orthorhombic Lu6AsS4 (Cmcm, #63) was studied in r2SCAN, where its formation energy per atom equals -1.8 eV/atom.